Computed values

[r²SCAN] tetragonal ZnRh3W2 [P4/mmm, No. 123]: ⟨ε_2^inter⟩ (800–2500 nm) = 32
[r²SCAN] Pd5Cu2Te [I4/mmm]: ⟨ε_2^inter⟩ (800–2500 nm) = 55
[r²SCAN] rhombohedral AlPt6Ba2Si [R-3m, No. 166]: ⟨ε_2^inter⟩ (800–2500 nm) = 28
[r²SCAN] rhombohedral PtIr [R-3m, No. 166]: ⟨ε_2^inter⟩ (800–2500 nm) = 89
[r²SCAN] orthorhombic MnTa2 [Cmcm, No. 63]: ⟨ε_2^inter⟩ (800–2500 nm) = 35
[r²SCAN] tetragonal Zn2Ru [I4_1/amd, No. 141]: ⟨ε_2^inter⟩ (800–2500 nm) = 27
[r²SCAN] NdCrAsO [P4/nmm]: ⟨ε_2^inter⟩ (800–2500 nm) = 8.0
[r²SCAN] rhombohedral Al4AuSrGe2 [R-3m, No. 166]: ⟨ε_2^inter⟩ (800–2500 nm) = 12
[r²SCAN] La2Ir4InGa3 [P-4m2]: ⟨ε_2^inter⟩ (800–2500 nm) = 31
[r²SCAN] tetragonal ordered Mg0.5Zn0.5Pd [P4/mmm, No. 123]: ⟨ε_2^inter⟩ (800–2500 nm) = 18
[r²SCAN] tetragonal Ir3RuLa2Ge4 [P-4m2, No. 115]: ⟨ε_2^inter⟩ (800–2500 nm) = 31
[r²SCAN] tetragonal MoTaC [P4/nmm, No. 129]: ⟨ε_2^inter⟩ (800–2500 nm) = 24